DFT results

formula  space group  functional  result
TiWO5  Pm  PET-OMat-S (machine-learned potential)  unit cell volume 173.2 Å³; number of formula units Z 2
C2SiTa  R3m  AM05  unit cell volume (hexagonal axes, 12 atoms) 145.5 Å³
zirconium cobalt germanide (Zr3Co4Ge4)  Immm  PBEsol  unit cell volume 318.6 Å³; number of formula units Z 2
intermetallic Sc3NbCo4  P4/mmm  PBEsol  unit cell volume 116.2 Å³; number of atoms in the cell 8; volume per atom 14.52 Å³